Calculated properties

We ran r2SCAN meta-GGA on orthorhombic NiPa₂Si₃ (space group Pmm2) and found that its plasma frequency is 2.65 eV, its root-mean-square Fermi velocity is 2.15 ×10⁵ m/s, its electrical resistivity times electron MFP is 16.4 ×10⁻¹⁶ Ω m², its minimum unscreened plasma frequency is 1.99 eV, its largest principal value of ω_p is 3.12 eV and its electrical resistivity times electron mean free path (ρ·λ) for transport along the best axis is 13.0 ×10⁻¹⁶ Ω m². We ran r2SCAN meta-GGA on tetragonal Al₉HfSc₂ (space group P4/mmm) and found that its unscreened plasma energy of the conduction electrons is 5.56 eV, its minimum unscreened ħω_p over polarizations is 5.50 eV, its first (lowest) plasmon energy is 15.92 eV, its solar-weighted absorptance of an optically thick sample is 40 %, its VLT (10 nm film) is 15 % and its width of the hyperbolic region is 0.00 eV. We ran r2SCAN meta-GGA on a pair made of antisite Ga on the As sublattice and Cu substituting for Ga (Ga_As–Cu_Ga) in GaAs (remark: Cu_Ga–Ga_As can rearrange into a lower defect) and found that its metastable (0/+) thermodynamic transition level above the valence band edge is 0.05 eV. When hexagonal InSe (space group P6₃/mmc) is calculated with r²SCAN+rVV10, the layer height h from lowest to highest nucleus is 5.34 angstrom, the relaxation strain of the exfoliated layer is -0.2 %, the interlayer spacing in the crystal is 8.46 angstrom and the closest interlayer contact distance is 3.90 angstrom. When rhombohedral Al₂AgMgSc₄ (space group R-3m) is calculated with r2SCAN meta-GGA, the main component V_zz of the EFG tensor at Mg is -0.32 ×10²¹ V/m², the Mg quadrupolar asymmetry parameter η_Q is 0.00, the magnitude of the Mg quadrupole coupling constant is 1.56 MHz, the Mg NQR frequency ν_NQR (highest line) is 0.467 MHz, the main component V_zz of the EFG tensor at Ag is 2.14 ×10²¹ V/m² and the Ag quadrupolar asymmetry parameter η_Q is 0.00. When the (11-20) surface of FeCoNi2 (space group P-3m1) (6.2 Å film) is calculated with r2SCAN meta-GGA, the surface energy σ is 2.44 J/m2. We ran r²SCAN+rVV10 on triclinic C₁₄H₂₆NiO₆ (space group P-1) and found that its absolute difference between majority- and minority-spin VBM energies is 0.34 eV and its E_CBM(opposite spin) − E_CBM is 0.00 eV. We ran r²SCAN+rVV10 on AsF3 (space group P213) (no spin) and found that its cell volume per atom is 17.8 Å3/atom. We ran r²SCAN+rVV10 on triclinic HfTe₄Br₆ (space group P-1) and found that its energy above the convex hull is 10 meV/atom, its cohesive energy is 3.13 eV per atom, its mass per unit volume is 5.01 g/cm^3 and its energy of formation including the spin-orbit interaction is -0.803 eV per atom. When tetragonal Ta₅Se₂ (space group I4/mmm) is calculated with rev-vdW-DF2, the barrier height for layer gliding is 7.70 meV/Å² and the sliding energy barrier (higher value if there are two interlayer gaps) is 7.70 meV/Å². We ran r²SCAN+rVV10 shifted to the HSE06 gap on trigonal NdCaKCl₆ (space group P-31c) and found that its refractive index at 589 nm (E ⊥ c) is 1.68 and its n (E ∥ c, λ = 589 nm) is 1.65. We ran r2SCAN meta-GGA on chalcopyrite CuBSe₂ and found that its maximum phonon frequency is 626 cm-1, its maximum longitudinal phonon frequency at the Gamma point is 595 cm-1, its phonon band center is 259 cm-1, its Debye temperature Θ_D based on the mean phonon frequency ⟨ω⟩ is 498 K, its largest phonon DOS gap is 226 cm-1 and its E_ZPE is 48.3 meV/atom. We ran r²SCAN+rVV10 on monoclinic BaP₃ (space group C2/m) and found that its E(VB) − E(VB−1) is 0.30 eV. When monoclinic ZrCe₂K₃Se₆ (space group C2/m) is calculated with r²SCAN+rVV10 shifted to the HSE06 gap, the calculated onset–gap separation (E_onset − E_gap) is 0.09 eV, the E_onset (direct absorption, α = 10/μm) is 1.28 eV, the α_dir(589 nm) is 4.1 per μm and the ideal PCE at 0.5 μm absorber thickness (direct transitions only) is 16.7 %. We ran r2SCAN meta-GGA on orthorhombic Cu₁₁Y₃ (space group Immm) and found that its DOS at the Fermi level is 0.49 per eV per atom. When rhombohedral In₄PSb₃ (space group R3m) (in the Ga₄PSb₃ lattice) is calculated with r2SCAN meta-GGA, the mean distance to the closest neighbouring atom is 2.559 angstrom and the ⟨d⟩ from the In site to its 4 NNs is 2.591 angstrom. When the (11-20) surface of TiTaNb2C3 (space group R3m) (6.2 Å film) is calculated with r²SCAN+SOC, the electron work function is 3.51 eV. We ran r2SCAN meta-GGA on rhombohedral Sc₂C (space group R-3m) and found that its average Sc Bader charge is 1.42 e and its average C Bader charge is -2.35 e. We ran r2SCAN meta-GGA on tetragonal PtPd₉Ti₂ (space group P4/mmm) and found that its cell volume per atom is 14.9 Å3/atom. When triclinic RuSi₄P₄ (space group P1) (300 K) is calculated with r2SCAN meta-GGA, the size of cubic forces relative to harmonic forces in per cent for classical thermal motion is 13, the four-phonon scattering as a percentage of all scattering of heat-carrying phonons is 2 and the percentage contribution of tunneling to thermal conductivity is 0.00. We ran r2SCAN meta-GGA on ZnO (300 K) and found that its κ_L,a is 46 W/(m K), its lattice thermal conductivity along the b axis is 46 W/(m K) and its lattice thermal conductivity along the c axis is 53 W/(m K). Experimentally, it has a thermal conductivity of 60 W/(m K) (wurtzite, in the basal plane) and a thermal conductivity of 54 W/(m K) (single crystal, along c, 300 K). We ran r2SCAN meta-GGA on La2RhIrGa4 (space group Amm2) and found that its La 5d orbital occupancy per atom is 2.1, its barycentre of the filled part of the La 5d band referenced to the Fermi energy is -2.83 eV, its La 4f orbital occupancy per atom is 0.2, its barycentre of the filled part of the La 4f band referenced to the Fermi energy is -1.84 eV, its Rh 4d orbital occupancy per atom is 8.3 and its barycentre of the filled part of the Rh 4d band referenced to the Fermi energy is -2.71 eV. We ran r2SCAN meta-GGA on orthorhombic VMgCuO₄ (space group Cmcm) and found that its C44 is 55.8 GPa, its C55 is 46.5 GPa and its C66 is 45.4 GPa. When tetragonal Pd₂SrGeSi (space group I4mm) is calculated with r2SCAN meta-GGA, the ρλ along the worst axis is 12.2 ×10⁻¹⁶ Ω m². We ran LAK on rhombohedral TiMg₂GeSe₆ (space group R3) (remark: doubtful: it includes the strain energy of another functional's geometry) and found that its E_f is -0.82 eV per atom. When rhombohedral RaTl₂O₂ (space group R-3m) is calculated with r²SCAN+rVV10, the cell volume per atom is 23.1 Å3/atom. When Gd₃GaO₆(110) (Cmc2₁) on a Ta₂O₅(100) (C2/c) substrate is calculated with r²SCAN+rVV10 with HSE06 band edges (remark: 4f levels left out), the valence band offset of Gd₃GaO₆ with respect to Ta₂O₅ is 1.23 eV and the conduction band offset of Gd₃GaO₆ with respect to Ta₂O₅ is 1.87 eV. We ran r2SCAN meta-GGA on rhombohedral Al₂Au₄MgLa (space group R-3m) and found that its modulus of rigidity is 36.7 GPa, its Young's modulus E is 97.9 GPa, its lateral contraction ratio ν is 0.33, its mass per unit volume is 10.6 g/cm^3, its bulk modulus of elasticity is 96.8 GPa and its universal anisotropy factor A_U is 0.83. We ran DFT (PBEsol) on trigonal VNb₂C₃ (space group P-3m1) and found that its minimum optical phonon frequency ω_min at the Γ point (imaginary modes negative) is 143.1 cm-1. We ran r2SCAN meta-GGA on tetragonal CoCu₂Sr₂O₂Se₂ (space group I4/mmm) and found that its average Bader volume per Sr atom is 16.6 Å3, its average Bader volume per Cu atom is 13.7 Å3, its average Bader volume per Co atom is 10.6 Å3, its average Bader volume per O atom is 12.9 Å3 and its average Bader volume per Se atom is 26.2 Å3. We ran r²SCAN+rVV10 on the (0 0 1) surface plane of monoclinic Ga₂Se₅ (space group C2/m) (top layer half a layer of Se, then Se and GaSe) and found that its outward displacement of the outermost Se atoms relative to the slab centre is -0.19 angstrom. When Ra3In2O6 (space group I4/mmm) is calculated with r2SCAN meta-GGA, the E_f is -2.30 eV per atom.